Sc4Co4Ge7 (space group I4/mmm) / r2SCAN meta-GGA / average QTAIM atomic volume of Sc: 11.0 Å3 / average QTAIM atomic volume of Co: 12.5 Å3 / average QTAIM atomic volume of Ge: 18.9 Å3
CrRuRhGa (space group F-43m) / r2SCAN meta-GGA / average QTAIM atomic volume of Cr: 9.5 Å3 / average QTAIM atomic volume of Ru: 16.4 Å3 / average QTAIM atomic volume of Rh: 16.5 Å3 / average QTAIM atomic volume of Ga: 11.0 Å3
LaAg2Zn9 (space group R-3m) / r2SCAN meta-GGA / average QTAIM atomic volume of La: 21.4 Å3 / average QTAIM atomic volume of Ag: 19.9 Å3 / average QTAIM atomic volume of Zn: 15.1 Å3
LaMg2Al (space group F-43m) / r2SCAN meta-GGA / average QTAIM atomic volume of La: 27.6 Å3 / average QTAIM atomic volume of Mg: 14.7 Å3 / average QTAIM atomic volume of Al: 40.1 Å3